ZnTbCsSe3 (Cmcm, no. 63); r2SCAN+rVV10; mass-specific isochoric heat capacity at 298 K: 0.244 J/g·K
Rb2Sn2O3 (R-3m); r²SCAN; mass-specific isochoric heat capacity at 298 K: 0.341 J/g·K
half-Heusler PtTiGe (F-43m, no. 216); r²SCAN; mass-specific isochoric heat capacity at 298 K: 0.219 J/g·K
MgSr2BaSi2O8 (P-3m1, no. 164); r²SCAN; mass-specific isochoric heat capacity at 298 K: 0.493 J/g·K
SiPN3 (Cc, no. 9); r²SCAN; mass-specific isochoric heat capacity at 298 K: 0.652 J/g·K
Ag3CuIn4Te8 (P-4); r2SCAN+rVV10; mass-specific isochoric heat capacity at 298 K: 0.208 J/g·K
MnZnSeS (R3m, no. 160); r²SCAN; mass-specific isochoric heat capacity at 298 K: 0.401 J/g·K
CrSbS4 (C2/m, no. 12); r2SCAN+rVV10; mass-specific isochoric heat capacity at 298 K: 0.441 J/g·K
PdMgO3 (R3c, no. 161); r²SCAN; mass-specific isochoric heat capacity at 298 K: 0.503 J/g·K
bismuth copper oxysulfide (P4/nmm, no. 129); r²SCAN; mass-specific isochoric heat capacity at 298 K: 0.284 J/g·K
Al2CuAgO4 (P-6m2, no. 187); r²SCAN; mass-specific isochoric heat capacity at 298 K: 0.493 J/g·K
ordered Hf0.5Zr0.5RhSb (R3m, no. 160); r²SCAN; mass-specific isochoric heat capacity at 298 K: 0.198 J/g·K
Na2Pt(OH)6 (P-3); r2SCAN+rVV10; mass-specific isochoric heat capacity at 298 K: 0.613 J/g·K
barium triflate (C2/c, no. 15); r2SCAN+rVV10; mass-specific isochoric heat capacity at 298 K: 0.626 J/g·K
Bi2PdFeZr2 (I-42d, no. 122); r²SCAN; mass-specific isochoric heat capacity at 298 K: 0.187 J/g·K
nickel pyrovanadate (P21/c, no. 14); r2SCAN+U; mass-specific isochoric heat capacity at 298 K: 0.602 J/g·K
ScAgP2O7 (P21/c, no. 14); r²SCAN; mass-specific isochoric heat capacity at 298 K: 0.559 J/g·K
Rb2CuCl3 (Pnma); r2SCAN+rVV10; mass-specific isochoric heat capacity at 298 K: 0.425 J/g·K
BeCd3Te4 (I-42m, no. 121); r2SCAN+rVV10; mass-specific isochoric heat capacity at 298 K: 0.220 J/g·K
SrPdSe2O6 (C2/c, no. 15); r²SCAN; mass-specific isochoric heat capacity at 298 K: 0.430 J/g·K
Ca2BaSb2 (P-3m1, no. 164); r2SCAN+rVV10; mass-specific isochoric heat capacity at 298 K: 0.262 J/g·K
ordered Hg0.5Zn0.5Se (Cm, no. 8); r2SCAN+rVV10; mass-specific isochoric heat capacity at 298 K: 0.226 J/g·K
alpha-germanium telluride (R3m, no. 160); r2SCAN+rVV10; mass-specific isochoric heat capacity at 298 K: 0.243 J/g·K
PdCa2F6 (Cmce, no. 64); r²SCAN; mass-specific isochoric heat capacity at 298 K: 0.643 J/g·K